Q: What does r²SCAN shifted to the HSE06 gap give for BaBiO(BO3) (C2/m)?
A: The 589 nm index of refraction with vibration direction approximately normal to (100) is 1.95, the n (λ = 589 nm, E at 5° to c) is 2.02 and the b-axis refractive index at 589 nm is 2.05.

Task: estimate the DFT-PBEsol result for rhombohedral YScAl<sub>2</sub>O<sub>6</sub> (R-3).
Answer: isotropic aggregate V<sub>S</sub> 4.675 km/s and elastic Debye temperature θ<sub>D</sub> 683.1 K

Task: estimate the DFT-HSE06 result for triclinic C<sub>6</sub>H<sub>16</sub>Cu<sub>2</sub>N<sub>2</sub>O<sub>12</sub> (P-1).
Answer: calculated bandgap energy 4.4 eV

Q: What does DFT-HSE06 give for a germanium–hydrogen defect pair (Ge<sub>Y</sub>–H<sub>i</sub>) in cubic yttrium oxide (Ia-3) (remark: some electrons of Ge_Y–H_i(-4) may be the host's own; shallow levels aren't counted)?
A: The lowest stable net charge is -4 e.